Calculated properties

LuCoC [P21/c] by r²SCAN -> unit cell volume 157.7 Å³, number of atoms in the cell 12, volume per atom 13.14 Å³
Al2GaP2As [I4mm] by GGA-PBEsol -> unit cell volume (Z = 2) 202.3 Å³
AlLaZnIn<sub>2</sub> intermetallic [I4mm, No. 107] by vdW-DF3-opt1 -> unit cell volume 227.3 Å³, number of formula units Z 2, volume per atom 22.73 Å³
GaAl4N2P3 [I-4m2] by GGA-PBEsol -> unit cell volume (Z = 2) 313.8 Å³